Simulation summary

## SmAsSe in P4/nmm
r²SCAN results
ħω_p (intraband, unscreened): 4.94 eV
minimum unscreened plasma energy over polarizations: 0.60 eV
position of the lowest plasmon resonance: 17.57 eV
negative of the ratio of the real to the imaginary part of the permittivity at 633 nm: 0.18
solar energy absorption of an opaque layer: 47 %

## GaAg2Mg5 in Pbam
r²SCAN results
ħω_p (intraband, unscreened): 5.11 eV
minimum unscreened plasma energy over polarizations: 4.83 eV
position of the lowest plasmon resonance: 11.05 eV
negative of the ratio of the real to the imaginary part of the permittivity at 633 nm: 1.3
solar energy absorption of an opaque layer: 20 %
T_lum (film thickness 10 nm): 18 %

## ruthenium monosilicide in P2_1/c
r²SCAN results
ħω_p (intraband, unscreened): 3.24 eV
minimum unscreened plasma energy over polarizations: 2.28 eV
solar energy absorption of an opaque layer: 52 %
T_lum (film thickness 10 nm): 25 %
mean imaginary dielectric constant ε₂ due to interband transitions at wavelengths of 800 to 2500 nm: 20

## Zr5Ni in P4/mmm
r²SCAN results
ħω_p (intraband, unscreened): 3.86 eV
minimum unscreened plasma energy over polarizations: 2.83 eV
position of the lowest plasmon resonance: 16.81 eV
negative of the ratio of the real to the imaginary part of the permittivity at 633 nm: 0.30
solar energy absorption of an opaque layer: 35 %
T_lum (film thickness 10 nm): 23 %

## Ga5Pd4La2 in Fmmm
r²SCAN results
ħω_p (intraband, unscreened): 3.82 eV
minimum unscreened plasma energy over polarizations: 2.62 eV
position of the lowest plasmon resonance: 13.19 eV
negative of the ratio of the real to the imaginary part of the permittivity at 633 nm: 0.17
solar energy absorption of an opaque layer: 41 %
T_lum (film thickness 10 nm): 30 %

## Y3Pd2Au in Cmmm
r²SCAN results
ħω_p (intraband, unscreened): 5.78 eV
minimum unscreened plasma energy over polarizations: 5.62 eV
position of the lowest plasmon resonance: 11.04 eV
negative of the ratio of the real to the imaginary part of the permittivity at 633 nm: 0.57
solar energy absorption of an opaque layer: 38 %
T_lum (film thickness 10 nm): 52 %

## ZnZr4As in P4/mcc
r²SCAN results
ħω_p (intraband, unscreened): 3.13 eV
minimum unscreened plasma energy over polarizations: 2.92 eV
position of the lowest plasmon resonance: 17.13 eV
solar energy absorption of an opaque layer: 42 %
T_lum (film thickness 10 nm): 23 %
hyperbolic bandwidth: 0.00 eV

## Ga2Au2HfLa in P-6m2
r²SCAN results
ħω_p (intraband, unscreened): 3.36 eV
minimum unscreened plasma energy over polarizations: 2.28 eV
position of the lowest plasmon resonance: 13.04 eV
solar energy absorption of an opaque layer: 48 %
T_lum (film thickness 10 nm): 29 %
hyperbolic bandwidth: 0.00 eV